Task: estimate the r²SCAN+rVV10 result for monoclinic Br4Cl2In2Zr (C2/m).
Answer: ⟨q_Bader⟩(In) 0.80 e, ⟨q_Bader⟩(Zr) 2.32 e, ⟨q_Bader⟩(Br) -0.64 e and ⟨q_Bader⟩(Cl) -0.69 e

Q: What does r²SCAN+U give for monoclinic BCu2FeO5 (P21/c)?
A: The ΔHf is -1.57 eV atom⁻¹.

Q: What does r²SCAN+rVV10 give for Tl2TeS3 (Pnma)?
A: The root-mean-square displacement of Tl along one axis at 298 K is 0.163 angstrom, the root-mean-square displacement of Te along one axis at 298 K is 0.125 angstrom and the root-mean-square displacement of S along one axis at 298 K is 0.146 angstrom.

Task: estimate the r2SCAN result for hexagonal CoGe (cobalt monogermanide) (P63/mmc) (initial space group P63/mmc).
Answer: density of states within about 0.2 eV of the Fermi energy 0.536 states/eV per atom, ⟨vF⟩ 5.148 10⁵ m/s and energy per atom referenced to the C2/m structure 54.37 meV atom⁻¹

Q: What does HSE06 give for orthorhombic ordered In0.75Ga0.25N (Pmn21)?
A: The computed energy band gap is 1.13 eV.

Q: What does r2SCAN give for tetragonal CoLa2Mg (P4/mmm)?
A: The magnetic moment on the lanthanum atom is -0.14 μ_B, the magnetic moment on the magnesium atom is 0.11 μ_B and the magnetic moment on the cobalt atom is 1.58 μ_B.

Task: estimate the r²SCAN with HSE06 band edges result for orthorhombic La2(SeO3)3 (lanthanum selenite) (Pnma).
Answer: p-type pinning level above the valence band edge 1.14 eV and n-type doping limit below the CBM 1.56 eV

Q: What does r2SCAN give for the (103) surface of TlHo3Te2 (Immm) (remark: on (103), next to Ho and Tl)?
A: The dissociation barrier of adsorbed H2 (r2SCAN) is 0.61 eV, the energy barrier for dissociating gaseous H2 on the surface (r²SCAN) is 0.339 eV, the dissociative chemisorption energy of H2 with fragments on neighbouring sites at the r²SCAN level is 0.00 eV and the DFT-r2SCAN transition-state energy for bond cleavage in H2 is 0.34 eV.

Q: What does r2SCAN give for cubic Cl6CuLiRb2 (Fm-3m)?
A: The EFG asymmetry parameter η at the Cu site is 0.00, the abs(CQ) for Cu is 0.552 MHz, the highest nuclear quadrupole resonance frequency of copper is 0.276 MHz, the chlorine electric field gradient (Vzz) is 18.8 ×10²¹ V/m², the EFG asymmetry parameter η at the Cl site is 0.00 and the abs(CQ) for Cl is 37.2 MHz.

Task: estimate the r²SCAN+rVV10 result for orthorhombic ordered K0.5Li0.5NpTe2 (Cmcm).
Answer: ΔHf -1.35 eV atom⁻¹

Task: estimate the r2SCAN result for orthorhombic AlRh6Zn5 (Cmmm) (remark: metallic, and in good metals electrons carry most of the heat).
Answer: B/G ratio 2.18, longitudinal wave speed cL 5.63 km s⁻¹, speed of sound (transverse waves) 3.01 km s⁻¹, Debye sound velocity vD 3.36 km s⁻¹, Debye temperature 422 K and κph,min 1.2 W/m·K

Task: estimate the r²SCAN+rVV10 result for orthorhombic CuTe(001) on orthorhombic Bi2SiO5(100).
Answer: d_min (film–substrate) 3.31 angstrom and interfacial dipole shift -0.21 eV